According to DFT-r2SCAN, Hf4GaC2 in Cmcm has a ρλ figure of merit along the worst transport axis of 28.7 ×10⁻¹⁶ Ω m².
According to DFT-r2SCAN, orthorhombic VRh3Pt2 in Cmmm, No. 65 has a ρλ figure of merit along the worst transport axis of 13.2 ×10⁻¹⁶ Ω m².
At the DFT-r2SCAN level, trigonal YMgAl4 in P-3m1, No. 164 shows a ρλ figure of merit along the worst transport axis of 21.6 ×10⁻¹⁶ Ω m².
According to DFT-r2SCAN, tetragonal LaCu2AlSi in P4/nmm, No. 129 has a ρλ figure of merit along the worst transport axis of 17.2 ×10⁻¹⁶ Ω m².
At the DFT-r2SCAN level, MoMnGaC in P63mc shows a ρλ figure of merit along the worst transport axis of 28.5 ×10⁻¹⁶ Ω m² and a transport spin polarization of -58 %.
At the r²SCAN+rVV10 level, HgGeSe in P21/m shows a ρλ figure of merit along the worst transport axis of 92.8 ×10⁻¹⁶ Ω m².
At the r²SCAN+rVV10 level, rhombohedral MnPdTe2 in R3m, No. 160 shows a ρλ figure of merit along the worst transport axis of 49.9 ×10⁻¹⁶ Ω m² and a transport spin polarization of 41 %.
According to DFT-r2SCAN, tetragonal Y3PtAu2 in P4/mmm, No. 123 has a ρλ figure of merit along the worst transport axis of 13.8 ×10⁻¹⁶ Ω m².
At the DFT-r2SCAN level, MnPt6Al5 in C2/m shows a ρλ figure of merit along the worst transport axis of 33.4 ×10⁻¹⁶ Ω m².
At the DFT-r2SCAN level, monoclinic Ba5Ge4 in C2/m, No. 12 shows a ρλ figure of merit along the worst transport axis of 242 ×10⁻¹⁶ Ω m².
At the DFT-r2SCAN level, LaSc2S3 in P-3m1 shows a ρλ figure of merit along the worst transport axis of 13.7 ×10⁻¹⁶ Ω m².
At the DFT-r2SCAN level, orthorhombic La2Ag4Zn5 in Fmmm, No. 69 shows a ρλ figure of merit along the worst transport axis of 24.4 ×10⁻¹⁶ Ω m².
At the r²SCAN+rVV10 level, tetragonal LaIrSb in I4_1md, No. 109 shows a ρλ figure of merit along the worst transport axis of 41.2 ×10⁻¹⁶ Ω m².
According to r²SCAN+rVV10, monoclinic Ca8Bi3Sb3 in C2, No. 5 has a ρλ figure of merit along the worst transport axis of 45.4 ×10⁻¹⁶ Ω m².
At the r²SCAN+rVV10 level, tetragonal Zr5Bi4 in I4/m, No. 87 shows a ρλ figure of merit along the worst transport axis of 32.1 ×10⁻¹⁶ Ω m² and a transport spin polarization of 6 %.
According to DFT-r2SCAN, rhombohedral calcium iridate in R-3c, No. 167 has a ρλ figure of merit along the worst transport axis of 32.0 ×10⁻¹⁶ Ω m² and a transport spin polarization of -100 %.
At the DFT-r2SCAN level, Rh9Ir2Cu in P4/mmm shows a ρλ figure of merit along the worst transport axis of 10.5 ×10⁻¹⁶ Ω m².
According to DFT-r2SCAN, tetragonal GdScSi in I4/mmm, No. 139 has a ρλ figure of merit along the worst transport axis of 66.6 ×10⁻¹⁶ Ω m² and a transport spin polarization of 60 %.
According to DFT-r2SCAN, tetragonal ScNiAu2 in I-4m2, No. 119 has a ρλ figure of merit along the worst transport axis of 18.2 ×10⁻¹⁶ Ω m².
At the DFT-r2SCAN level, orthorhombic MgAlB4 in Pbam, No. 55 shows a ρλ figure of merit along the worst transport axis of 48.2 ×10⁻¹⁶ Ω m².
According to DFT-r2SCAN, orthorhombic Ba2Pt3Zn in Pmm2, No. 25 has a ρλ figure of merit along the worst transport axis of 50.8 ×10⁻¹⁶ Ω m².
At the DFT-r2SCAN level, Pd4Au4In in I4/mmm shows a ρλ figure of merit along the worst transport axis of 10.4 ×10⁻¹⁶ Ω m².
According to r²SCAN+rVV10, La4OsPtBr2 in P2/m has a ρλ figure of merit along the worst transport axis of 221 ×10⁻¹⁶ Ω m².
According to DFT-r2SCAN, hexagonal Hf3NiPdAuAl3 in P-6, No. 174 has a ρλ figure of merit along the worst transport axis of 219 ×10⁻¹⁶ Ω m².